Calculated properties

* ordered inverse spinel Mg2SnO4 [No. 91]: r2SCAN total spin moment 0.00 μB per formula unit
* SrTiN2 [P4/nmm]: r2SCAN magnetic moment per formula unit 0.00 μB
* MnPdPt2O6 [Cmmm]: HSE06 (remark: not the ground state) net moment per formula unit 5.0 μB
* monoclinic SnGe2O6 [No. 15]: r2SCAN total spin moment per formula unit 0.00 μB
* hexagonal FeTe [No. 194]: PBE (remark: other calculations of this phase find no net moment) magnetic moment 1.82 μB per formula unit
* MnMoN2 [P-6m2]: r2SCAN magnetic moment 0.00 μB/formula unit
* TiO [P-62m]: PBEsol net magnetic moment 0.00 μB/formula unit
* monoclinic Rb6TlMnO6 (rubidium thallium manganese oxide) [No. 4]: r2SCAN+U (remark: the magnetic order is undecided) magnetic moment 0.00 μB per formula unit
* monoclinic Ti5NbC6 (titanium niobium carbide) [No. 12]: r2SCAN magnetic moment per formula unit 0.00 μB
* Sn3S4 [P21]: r2SCAN+rVV10 magnetic moment 0.00 μB/formula unit
* rhombohedral Cu2O3 (copper oxide) [No. 167]: r2SCAN+U net moment per formula unit 0.00 μB
* VTeSe4 [C2/m]: r2SCAN+D3(BJ) magnetic moment 1.09 μB per formula unit
* tetragonal Sc-Pd-Zn compound Sc4PdZn3 [No. 123]: r2SCAN M_tot 0.00 μB per formula unit
* orthorhombic SrLa2ON2 [No. 71]: HSE06 total magnetic moment 0.00 μB per formula unit
* mu-Ta7Fe6: PBE (remark: other calculations of this phase find no net moment) total magnetic moment 7.18 μB/formula unit
* monoclinic Co-Ag-Cu compound CoAg2Cu [No. 12]: PW91 (remark: another spin order may be lower) M_tot 1.69 μB per formula unit